DFT results

r2SCAN meta-GGA run on Ga2InSr2 (P4/mbm, no. 127) finished: formation enthalpy = -0.45 eV/atom
r2SCAN+U+rVV10 run on Fe2LiRbCl6 (P1, no. 1) finished: formation enthalpy = -1.53 eV/atom